Computed values

With r²SCAN, we obtain for gamma-CuTi [P4/nmm] an electrical resistivity of a square nanowire 8 nm wide at room temperature (r2SCAN) of 27.5 μΩ·cm.

With r²SCAN, we obtain for NbZn2Ga [P42/mmc] an electrical resistivity of a square nanowire 8 nm wide at room temperature (r2SCAN) of 26.7 μΩ·cm.

Calculations on La2PI [R-3m] with r²SCAN yield an electrical resistivity of a square nanowire 8 nm wide at room temperature (r2SCAN) of 55.3 μΩ·cm.

With r²SCAN, we obtain for Be4CuSc [P-6m2] an electrical resistivity of a square nanowire 8 nm wide at room temperature (r2SCAN) of 17.0 μΩ·cm.